DFT results

Within r2SCAN+U, CaLaFeSnO6 (Pc) (remark: without scattering by spins) is found to have a lattice thermal conductivity along the a axis at 300 K from the Boltzmann transport equation with r2SCAN+U of 4.01 W/mK, a b-axis lattice thermal conductivity κ_l at T = 300 K from Boltzmann transport theory at the r²SCAN+U level of 3.50 W/mK, a c-axis lattice thermal conductivity at 300 K from the Boltzmann transport equation with r2SCAN+U of 3.91 W/mK, a phonon thermal conductivity κ_ph in the direction where it is highest, from the Boltzmann equation with r2SCAN+U at 300 K of 4.02 W/mK and a κ_l,avg (300 K, isotopically pure, BTE, r²SCAN+U) of 3.82 W/mK.